r2SCAN+rVV10 gives As1 K1 S2 [Cc] a theoretical band gap of 2.13 eV.

r²SCAN gives LiMn5Ge2 (lithium manganese germanide) [I-42d] a theoretical band gap of 0.00 eV.

HSE06 gives Mg3ZnTe4 (magnesium zinc telluride) [I-42m] a theoretical band gap of 3.00 eV.

r2SCAN+rVV10 predicts that CaCuF4 (calcium copper fluoride) [I4/mcm] has a theoretical band gap of 2.34 eV.

an optimally tuned hybrid with spin-orbit coupling gives Ba2PbTiO6 [Fm-3m] a theoretical band gap of 3.34 eV.

HSE06 gives Mo1 S1 Te1 [F-43m] a theoretical band gap of 0.00 eV.

GGA-PBE gives antiperovskite FeNi3N a theoretical band gap of 0.00 eV.

HSE06 gives β-Sb2O3 a theoretical band gap of 3.00 eV. Experiment gives it an optical gap of 3.3 eV (orthorhombic).

GGA-PBEsol predicts that Ge1 Si1 [P2_1/m] ((001) plane strained biaxially by -2%) (remark: doubtful: the gap is so narrow that the bands may be crossed or inverted) has a theoretical band gap of 0.06 eV. Experiment gives Si0.5Ge0.5 (alloy, amorphous) an optical gap of 1.43 eV (film, hydrogenated a-Si,Ge:H, about 50 at.% Ge, magnetron sputtered, Tauc plot).

HSE06 predicts that Br2 Fr2 I4 Te1 [I4/mmm] has a theoretical band gap of 1.86 eV.

LDA gives LuYAl2O6 (lutetium yttrium aluminum oxide) [P4/mmm] (external pressure of 8 GPa) a theoretical band gap of 2.87 eV.

r2SCAN+rVV10 gives H6 O2 Si2 [P2_1] a theoretical band gap of 5.99 eV.

GW (G0W0 from PBE) predicts that antifluorite Na2Se [Fm-3m] (uniaxial strain ε = +1.5% along [001]) has a theoretical band gap of 3.60 eV.

HSE06 predicts that LiLuO2 [P21/c] has a theoretical band gap of 5.81 eV.

r²SCAN predicts that NaCaSb (sodium calcium antimonide) [P4/nmm] has a theoretical band gap of 1.41 eV.

r²SCAN gives FeVO4 [P3121] a theoretical band gap of 2.18 eV. In the lab, FeVO4 (phase I, P-1) shows a band gap of 2.1 eV.